DFT results

LDA gives MgMn2P2 (magnesium manganese phosphide) (P-3m1, trigonal) a unit cell volume of 71.48 Å³, a number of formula units Z of 1 and a volume per atom of 14.30 Å³. r2SCAN+U predicts that PbTiO4 (lead titanium oxide) (I4_1md, tetragonal) has a unit cell volume of 292.1 Å³ and a number of atoms in the cell of 24. HSE06 gives SrRh2B2N (I4/mmm) a volume of the unit cell (Z = 2) of 148.9 Å³. r²SCAN gives Fe3PtNi8 intermetallic (Pmmm, orthorhombic) a unit cell volume of 135.9 Å³ and a number of formula units Z of 1. AM05 gives Mg3PN3 (P6_3/mmc, hexagonal) a cell volume (Z = 2) of 186.8 Å³. optB88-vdW gives LiCuAl2Te4 (I-4) a volume of the conventional unit cell of 465.8 Å³ and a number of formula units Z of 2. r²SCAN predicts that ZrTi3Ni12 intermetallic (R-3m, rhombohedral) has a volume of the unit cell (hexagonal axes, 144 atoms) of 1692 Å³ and a volume per atom of 11.75 Å³. r²SCAN predicts that Mg7Ni2In2 (Immm) has a unit-cell volume (22 atoms) of 422.8 Å³ and a volume per atom of 19.22 Å³. revPBE+D3 predicts that gold monoselenide (AuSe) (C2/m, monoclinic) has a unit cell volume of 170.6 Å³, a number of atoms in the cell of 8 and a volume per atom of 21.33 Å³. PET-OMat-S (machine-learned potential) predicts that Na2AgTlCl6 (sodium silver thallium chloride) (R3, rhombohedral) has a unit cell volume (hexagonal axes, 30 atoms) of 787.7 Å³. GGA-PBEsol predicts that Sn3PbSSe2Te (I4/mmm, tetragonal) has a unit cell volume of 881.0 Å³ and a number of atoms in the cell of 32. vdW-DF3-opt2 gives Pb2TaS2 (P63/mmc) a volume of the conventional unit cell of 236.6 Å³ and a number of atoms in the cell of 10. r²SCAN gives Ca2YbIn2H2 (I4/mmm) a unit cell volume of 300.6 Å³, a number of formula units Z of 2 and a volume per atom of 21.47 Å³. PBE+D3(BJ) predicts that TaNBr (P-3m1) has a unit cell volume (12 atoms) of 207.8 Å³ and a volume per atom of 17.32 Å³. GFN1-xTB (tight binding) predicts that In3As2 (R-3m) has a volume of the conventional unit cell (hexagonal axes) of 313.1 Å³ and a number of atoms in the cell of 15. r2SCAN+rVV10 predicts that Cu3As2 (copper arsenide) (C2/m, monoclinic) has a unit cell volume of 2541 Å³ and a number of atoms in the cell of 160.